1. Zn3BeS4 (zinc beryllium sulfide) (space group No. 121), Zn_i defect: r2SCAN with HSE06 band edges (remark: further charges may be stable) unpaired electrons (charge +2) 0.00, unpaired electrons (charge +1) 1, unpaired electrons (charge 0) 0.00, unpaired electrons (charge -2) 0.00
2. Ca3F7 (calcium fluoride) (space group No. 12): r²SCAN distance to the valence top of the other spin 0.01 eV
3. Rb2YAcO4 (space group P2/m): r²SCAN electron effective mass 0.58 electron masses
4. F1 Ir1 O2 (space group No. 9): r²SCAN wavelength (dip in reflectance) 460 nm, reflectance (dip in reflectance) 25 %
5. Co-Au-Sn compound Co3Au3Sn2 (space group No. 115): BEEF-vdW (remark: doubtful) density of states within about 0.2 eV of the Fermi level 0.747 states/eV per atom, spin polarisation near the Fermi level -1.30 %, largest spin moment on one atom 1.103 μB
6. strontium orthotitanate (Sr2TiO4) (space group No. 14): r²SCAN mean Bader basin volume (Sr) 17.0 Å³, mean Bader basin volume (Ti) 8.2 Å³, mean Bader basin volume (O) 16.5 Å³
7. BaIn2 (space group Imma): r²SCAN (remark: doubtful: the average over energy may be far from the value at the Fermi level itself, and can even change the other way) density of states within about 0.4 eV of the Fermi level 0.255 states/eV per atom
8. (100)-oriented Ge1 S4 Sc6 surface (space group No. 63), outermost layer Ge1 S4 Sc6, subsurface Ge1 S4 Sc6: r²SCAN tensile surface stress averaged over directions 0.3 N/m